Computed values

At the r2SCAN level, Ta4TiS8 (No. 194) shows an energy above hull (E_hull) of 0.0 meV atom⁻¹, an atomisation energy per atom of 6.00 eV/atom, an electronic DOS g(E_F) of 0.33 per eV per atom, a bare Sommerfeld coefficient of 10.0 mJ/(mol K²), a density of 7.17 g/cm³ and an energy of formation including the spin-orbit interaction of -1.370 eV/atom.
According to r2SCAN, AlIrCoFe (No. 216) has an energy above hull (E_hull) of 71 meV atom⁻¹, an atomisation energy per atom of 5.58 eV/atom, an electronic DOS g(E_F) of 0.15 per eV per atom, a bare Sommerfeld coefficient of 1.44 mJ/(mol K²), a density of 10.93 g/cm³ and an energy of formation including the spin-orbit interaction of -0.548 eV/atom.
According to r2SCAN, TaZrB4 (No. 191) has an energy above hull (E_hull) of 13 meV atom⁻¹, an atomisation energy per atom of 7.29 eV/atom, an electronic DOS g(E_F) of 0.21 per eV per atom, a bare Sommerfeld coefficient of 3.00 mJ/(mol K²), a density of 9.05 g/cm³ and an energy of formation including the spin-orbit interaction of -0.887 eV/atom.
According to r2SCAN, SnMgSc (No. 62) has an energy above hull (E_hull) of 47 meV atom⁻¹, an atomisation energy per atom of 3.48 eV/atom, an electronic DOS g(E_F) of 0.57 per eV per atom, a bare Sommerfeld coefficient of 4.02 mJ/(mol K²), a density of 4.55 g/cm³ and an energy of formation including the spin-orbit interaction of -0.485 eV/atom.
At the r2SCAN level, Sc4SiCSb (No. 63) shows an energy above hull (E_hull) of 27 meV atom⁻¹, an atomisation energy per atom of 5.29 eV/atom, an electronic DOS g(E_F) of 0.69 per eV per atom, a bare Sommerfeld coefficient of 11.34 mJ/(mol K²), a density of 4.08 g/cm³ and an energy of formation including the spin-orbit interaction of -0.873 eV/atom.
According to r2SCAN, Nb3MgSr4O12 (No. 229) has an energy above hull (E_hull) of 37 meV atom⁻¹, an atomisation energy per atom of 6.26 eV/atom, an electronic DOS g(E_F) of 0.27 per eV per atom, a bare Sommerfeld coefficient of 12.8 mJ/(mol K²) and a density of 5.42 g/cm³.
At the r2SCAN level, In3Pt12Mn (No. 123) shows an energy above hull (E_hull) of 6 meV atom⁻¹, an atomisation energy per atom of 5.36 eV/atom, an electronic DOS g(E_F) of 0.86 per eV per atom, a bare Sommerfeld coefficient of 32.3 mJ/(mol K²), a density of 17.92 g/cm³ and an energy of formation including the spin-orbit interaction of -0.416 eV/atom.
According to r2SCAN, K3Cu2MgF9 (P4/mmm) has an energy above hull (E_hull) of 18 meV atom⁻¹, an atomisation energy per atom of 4.10 eV/atom, an electronic DOS g(E_F) of 0.11 per eV per atom, a bare Sommerfeld coefficient of 3.8 mJ/(mol K²) and a density of 3.80 g/cm³.
At the r2SCAN level, PtMg5 (No. 63) shows an energy above hull (E_hull) of 79 meV atom⁻¹, an atomisation energy per atom of 2.71 eV/atom, an electronic DOS g(E_F) of 0.38 per eV per atom, a bare Sommerfeld coefficient of 5.34 mJ/(mol K²), a density of 4.16 g/cm³ and an energy of formation including the spin-orbit interaction of -0.320 eV/atom.
According to r2SCAN, Ti20Ge9Sb3 (No. 6) has an energy above hull (E_hull) of 31 meV atom⁻¹, an atomisation energy per atom of 4.94 eV/atom, an electronic DOS g(E_F) of 0.68 per eV per atom, a bare Sommerfeld coefficient of 51.5 mJ/(mol K²), a density of 6.13 g/cm³ and an energy of formation including the spin-orbit interaction of -0.684 eV/atom.
According to r2SCAN+rVV10, SnAu2AgTe4 (No. 121) has an energy above hull (E_hull) of 89 meV atom⁻¹, an atomisation energy per atom of 3.09 eV/atom, an electronic DOS g(E_F) of 0.44 per eV per atom, a bare Sommerfeld coefficient of 8.32 mJ/(mol K²), a density of 7.45 g/cm³ and an energy of formation including the spin-orbit interaction of -0.052 eV/atom.
At the r2SCAN level, Zr5Bi3P (P63/mcm) shows an energy above hull (E_hull) of 27 meV atom⁻¹, an atomisation energy per atom of 5.02 eV/atom, an electronic DOS g(E_F) of 0.74 per eV per atom, a bare Sommerfeld coefficient of 15.57 mJ/(mol K²), a density of 9.23 g/cm³ and an energy of formation including the spin-orbit interaction of -0.693 eV/atom.
According to r2SCAN, Gd2AlGe2 (C2/c) has an energy above hull (E_hull) of 0.0 meV atom⁻¹, an atomisation energy per atom of 4.67 eV/atom, an electronic DOS g(E_F) of 0.22 per eV per atom, a bare Sommerfeld coefficient of 2.60 mJ/(mol K²) and a density of 7.46 g/cm³.
At the r2SCAN+rVV10 level, Nb2TaFeSe10 (No. 6) shows an energy above hull (E_hull) of 15 meV atom⁻¹, an atomisation energy per atom of 4.57 eV/atom, an electronic DOS g(E_F) of 0.29 per eV per atom, a bare Sommerfeld coefficient of 9.5 mJ/(mol K²), a density of 6.51 g/cm³ and an energy of formation including the spin-orbit interaction of -0.719 eV/atom.
At the r2SCAN level, Sn2Ir3La (No. 191) shows an energy above hull (E_hull) of 75 meV atom⁻¹, an atomisation energy per atom of 5.80 eV/atom, an electronic DOS g(E_F) of 0.46 per eV per atom, a bare Sommerfeld coefficient of 6.48 mJ/(mol K²), a density of 13.08 g/cm³ and an energy of formation including the spin-orbit interaction of -0.471 eV/atom.
At the r2SCAN level, TaNiRuIr (Pmmm) shows an energy above hull (E_hull) of 7 meV atom⁻¹, an atomisation energy per atom of 6.97 eV/atom, an electronic DOS g(E_F) of 0.55 per eV per atom, a bare Sommerfeld coefficient of 5.16 mJ/(mol K²), a density of 15.99 g/cm³ and an energy of formation including the spin-orbit interaction of -0.468 eV/atom.
According to r2SCAN, Sn2Ti6Si (No. 189) has an energy above hull (E_hull) of 7 meV atom⁻¹, an atomisation energy per atom of 4.87 eV/atom, an electronic DOS g(E_F) of 0.50 per eV per atom, a bare Sommerfeld coefficient of 10.53 mJ/(mol K²), a density of 5.70 g/cm³ and an energy of formation including the spin-orbit interaction of -0.507 eV/atom.
According to r2SCAN, Ag2RhY3 (No. 164) has an energy above hull (E_hull) of 13 meV atom⁻¹, an atomisation energy per atom of 4.42 eV/atom, an electronic DOS g(E_F) of 0.70 per eV per atom, a bare Sommerfeld coefficient of 9.90 mJ/(mol K²) and a density of 7.24 g/cm³.
According to r2SCAN, Zn3Rh2Ni2 (No. 12) has an energy above hull (E_hull) of 109 meV atom⁻¹, an atomisation energy per atom of 3.74 eV/atom, an electronic DOS g(E_F) of 0.61 per eV per atom, a bare Sommerfeld coefficient of 10.15 mJ/(mol K²) and a density of 9.82 g/cm³.
According to r2SCAN, In2AgY2 (No. 127) has an energy above hull (E_hull) of 71 meV atom⁻¹, an atomisation energy per atom of 3.67 eV/atom, an electronic DOS g(E_F) of 0.65 per eV per atom, a bare Sommerfeld coefficient of 7.60 mJ/(mol K²) and a density of 6.70 g/cm³.
Experiment gives Be17Ru3 (Im-3) a density of 4.158 g/cm³ (X-ray density). At the r2SCAN level, Be17Ru3 (No. 204) shows an energy above hull (E_hull) of 0.0 meV atom⁻¹, an atomisation energy per atom of 4.46 eV/atom, an electronic DOS g(E_F) of 0.14 per eV per atom, a bare Sommerfeld coefficient of 6.8 mJ/(mol K²) and a density of 4.21 g/cm³.
As measured, Au (Fm-3m) has a cohesive energy of 3.78 eV per atom (at 0 K), a Sommerfeld coefficient of 0.743 mJ/(mol K²) (low-temperature calorimetry) and a density of 19.32 g/cm³ (cast). At the r2SCAN level, gold (Au) (No. 166) shows an energy above hull (E_hull) of 3 meV atom⁻¹, an atomisation energy per atom of 3.42 eV/atom, an electronic DOS g(E_F) of 0.29 per eV per atom, a bare Sommerfeld coefficient of 0.67 mJ/(mol K²), a density of 18.62 g/cm³ and an energy of formation including the spin-orbit interaction of 0.005 eV/atom.
At the r2SCAN level, Al5Ru (No. 140) shows an energy above hull (E_hull) of 59 meV atom⁻¹, an atomisation energy per atom of 4.39 eV/atom, an electronic DOS g(E_F) of 0.42 per eV per atom, a bare Sommerfeld coefficient of 5.94 mJ/(mol K²) and a density of 3.95 g/cm³.
According to r2SCAN, Zr4Sc (No. 74) has an energy above hull (E_hull) of 50 meV atom⁻¹, an atomisation energy per atom of 5.33 eV/atom, an electronic DOS g(E_F) of 0.86 per eV per atom, a bare Sommerfeld coefficient of 10.10 mJ/(mol K²) and a density of 5.82 g/cm³.
According to r2SCAN, Sn2Ga2Zn (No. 127) has an energy above hull (E_hull) of 185 meV atom⁻¹, an atomisation energy per atom of 2.55 eV/atom, an electronic DOS g(E_F) of 0.41 per eV per atom, a bare Sommerfeld coefficient of 4.80 mJ/(mol K²), a density of 6.50 g/cm³ and an energy of formation including the spin-orbit interaction of 0.186 eV/atom.
According to r2SCAN, Zn3Pd2Ir (No. 123) has an energy above hull (E_hull) of 9 meV atom⁻¹, an atomisation energy per atom of 3.78 eV/atom, an electronic DOS g(E_F) of 0.22 per eV per atom, a bare Sommerfeld coefficient of 3.12 mJ/(mol K²), a density of 12.1 g/cm³ and an energy of formation including the spin-orbit interaction of -0.480 eV/atom.
At the r2SCAN level, PaH2Te (No. 59) shows an energy above hull (E_hull) of 0.0 meV atom⁻¹, an atomisation energy per atom of 4.08 eV/atom, an electronic DOS g(E_F) of 0.09 per eV per atom, a bare Sommerfeld coefficient of 0.84 mJ/(mol K²), a density of 9.61 g/cm³ and an energy of formation including the spin-orbit interaction of -0.754 eV/atom.
Experimentally, CuGaSe2 (I-42d) has a cohesive energy of 3.456 eV per atom (mass spectrometry). Experimentally, CuGaSe2 (chalcopyrite, I-42d) has a density of 5.56 g/cm³. At the r2SCAN level, CGSe (CuGaSe2) (No. 156) shows an energy above hull (E_hull) of 92 meV atom⁻¹, an atomisation energy per atom of 3.43 eV/atom, an electronic DOS g(E_F) of 0.14 per eV per atom, a bare Sommerfeld coefficient of 1.32 mJ/(mol K²) and a density of 5.47 g/cm³.
When MnAl (τ (L1_0), P4/mmm) is measured, the density is 5.2 g/cm³. According to r2SCAN, manganese aluminum (MnAl) (No. 166) has an energy above hull (E_hull) of 92 meV atom⁻¹, an atomisation energy per atom of 3.64 eV/atom, an electronic DOS g(E_F) of 0.45 per eV per atom, a bare Sommerfeld coefficient of 2.14 mJ/(mol K²) and a density of 4.82 g/cm³.
According to r2SCAN, CaNi2Zn4 (I4/mmm) has an energy above hull (E_hull) of 94 meV atom⁻¹, an atomisation energy per atom of 2.67 eV/atom, an electronic DOS g(E_F) of 0.54 per eV per atom, a bare Sommerfeld coefficient of 8.89 mJ/(mol K²) and a density of 6.86 g/cm³.
According to r2SCAN, Au2RhTa (No. 119) has an energy above hull (E_hull) of 78 meV atom⁻¹, an atomisation energy per atom of 5.28 eV/atom, an electronic DOS g(E_F) of 0.53 per eV per atom, a bare Sommerfeld coefficient of 4.96 mJ/(mol K²), a density of 17.46 g/cm³ and an energy of formation including the spin-orbit interaction of -0.253 eV/atom.
At the r2SCAN level, Y5Pd4Ag (P4/mmm) shows an energy above hull (E_hull) of 29 meV atom⁻¹, an atomisation energy per atom of 4.76 eV/atom, an electronic DOS g(E_F) of 0.60 per eV per atom, a bare Sommerfeld coefficient of 14.2 mJ/(mol K²) and a density of 7.42 g/cm³.